DFT results

With r²SCAN, we obtain for scandium ruthenium silicide (ScRu2Si2) (I4/mmm) a formation energy of -0.85 eV per atom. Calculations on rubidium silver sulfide (RbAg3S2) (P-3m1) with r²SCAN yield a calculated least direct gap of 2.47 eV. With phonons alone in PBEsol, at 300 K, we obtain for Th2AgSi3 (P-6m2) a mean free path of electrons at 300 K of 12.2 nm. Calculations on barium platinum boride (BaPt2B2) (I4/mmm) with r²SCAN, from the optical spectrum yield a plasma energy of the free electrons of 3.72 eV.